{"formula": "HfRhGa5", "sg": "P4/mmm", "xc": "r²SCAN", "calculated band gap [eV]": 0.00}
{"formula": "TiK3F6", "sg": "P-1, no. 2", "xc": "r2SCAN+U", "calculated band gap [eV]": 2.07}
{"formula": "ferroelectric NbLiO3", "sg": "R3c, no. 161", "case": "-0.5% biaxial strain in the (11-20) plane", "xc": "HSE06", "calculated band gap [eV]": 5.13, "observed": "unstrained NbLiO3 (R3c): band gap = 4.0 eV (approximate value)"}
{"formula": "BiVO8Se2", "sg": "P21/c, no. 14", "xc": "PBE0", "calculated band gap [eV]": 4.61}
{"formula": "FeMn3O8", "sg": "R-3m, no. 166", "xc": "HSE06", "calculated band gap [eV]": 2.82}
{"formula": "Pd4Te3SeI8", "sg": "Cm", "xc": "rev-vdW-DF2", "calculated band gap [eV]": 0.00}
{"formula": "AgSbS", "sg": "Pnma, no. 62", "xc": "HSE06", "calculated band gap [eV]": 0.76}
{"formula": "HfAg2SeO6", "sg": "Fm-3m, no. 225", "xc": "GW (G0W0 from HSE06)", "calculated band gap [eV]": 3.59}
{"formula": "SrBaPH", "sg": "Amm2, no. 38", "xc": "HSE06", "calculated band gap [eV]": 1.83}
{"formula": "Cd3LiRbO4", "sg": "Cm, no. 8", "xc": "HSE06", "calculated band gap [eV]": 2.10}
{"formula": "ordered GaAs0.5Sb0.5 (100) surface", "sg": "Pmn21, no. 31", "case": "10.4 Å film", "xc": "HSE06", "calculated band gap [eV]": 1.22, "observed": "bulk GaAs0.5Sb0.5 (alloy, F-43m): band gap = 0.81 eV"}
{"formula": "Sn3CuAg8", "sg": "P3m1, no. 156", "case": "at 2 GPa", "xc": "M06-SX", "calculated band gap [eV]": 0.00}
{"formula": "MgPdAu2", "sg": "I-4m2", "xc": "HSE06", "calculated band gap [eV]": 0.00}
{"formula": "Au5MgCa", "sg": "I-4m2, no. 119", "xc": "HSE06", "calculated band gap [eV]": 0.00}
{"formula": "InGeS", "sg": "P3m1, no. 156", "xc": "r2SCAN+rVV10", "calculated band gap [eV]": 0.59}
{"formula": "IrCoV2La", "sg": "Cmcm, no. 63", "case": "on the lattice of LaTi2CoIr", "xc": "r²SCAN", "calculated band gap [eV]": 0.00}
{"formula": "Ga3BP4", "sg": "P-4m2, no. 115", "xc": "r2SCAN0", "calculated band gap [eV]": 2.19}
{"formula": "C10H18Cl4CoN2O2", "sg": "P-1, no. 2", "xc": "HSE06", "calculated band gap [eV]": 4.58}
{"formula": "Cs2Au2SnS4", "sg": "Fddd", "case": "start: HSE06", "xc": "GW (G0W0 from HSE06)", "calculated band gap [eV]": 3.79}
{"formula": "Pt2NbSe4Te2", "sg": "Cm, no. 8", "xc": "LDA", "calculated band gap [eV]": 0.00}
{"formula": "V3Sc2Ge4", "sg": "P21/c, no. 14", "xc": "r²SCAN", "calculated band gap [eV]": 0.00}
{"formula": "Sc6Ge2SbSe3", "sg": "C2/m, no. 12", "xc": "r²SCAN", "calculated band gap [eV]": 0.00}
{"formula": "MnMg4S5", "sg": "C2/m, no. 12", "xc": "GW (G0W0 from r2SCAN)", "calculated band gap [eV]": 3.96}
{"formula": "In3GaAs2Sb2", "sg": "C2/m", "xc": "HSE06", "calculated band gap [eV]": 0.00}